Computed values

When Al3BSb4 [Amm2] is calculated with revTPSS, the unit cell volume is 424.4 Å³, the number of atoms in the cell is 16 and the volume per atom is 26.53 Å³.
We ran DFT (r2SCAN) on MnHfAs2 [P3m1] and found that its unit cell volume is 88.16 Å³ and its number of formula units Z is 1.
When TiRu2Ge [Fm-3m] is calculated with HSE06+D3, the unit cell volume is 209.4 Å³, the number of atoms in the cell is 16 and the volume per atom is 13.09 Å³.
We ran DFT-PBEsol on BaSi2 [P6/mmm] and found that its unit cell volume (3 atoms) is 72.61 Å³.
When ZnPt [Pmmn] is calculated with vdW-DF-cx, the unit cell volume (Z = 2) is 57.23 Å³.
We ran DFT (LDA) on o-HfO2 [Pca2_1] and found that its unit cell volume is 127.7 Å³ and its number of formula units Z is 4.
When Ga2BN3 [Imm2] is calculated with MACE-MPA-0 (machine-learned potential), the unit cell volume is 112.8 Å³ and the number of atoms in the cell is 12.
We ran DFT (r2SCAN) on RuBi2O6 [C2/m] and found that its unit cell volume (Z = 4) is 475.9 Å³.
We ran DFT-PBEsol on In2CdSiP4 [I-42m] and found that its unit cell volume (16 atoms) is 369.4 Å³ and its volume per atom is 23.09 Å³.
We ran OFR2 on lacunar spinel V4GaSe8 [F-43m] and found that its unit cell volume (Z = 4) is 1030 Å³.
When TiMg2GeO6 [R3] is calculated with MACE-MPA-0 (machine-learned potential), the unit cell volume (hexagonal axes) is 308.4 Å³ and the number of atoms in the cell is 30.
When K2PtCl4 [P4/mmm] is calculated with PET-MAD-S 1.6 (machine-learned potential), the unit cell volume is 202.4 Å³, the number of formula units Z is 1 and the volume per atom is 28.92 Å³.
When CsSnBr3 [R-3c] is calculated with hybrid DFT (HSE06), the unit cell volume (hexagonal axes, Z = 6) is 1196 Å³.
We ran DFT-PBEsol on ordered Ga0.8Al0.2Sb0.4As0.6 [R3m] and found that its unit cell volume (hexagonal axes) is 753.5 Å³ and its number of atoms in the cell is 30.
We ran SevenNet-0 (machine-learned potential) on TaHfCrC3 [Imm2] and found that its unit cell volume (12 atoms) is 132.0 Å³.
When PbRhSm [P-62m] is calculated with DFT (r2SCAN), the unit cell volume is 202.7 Å³ and the number of formula units Z is 3.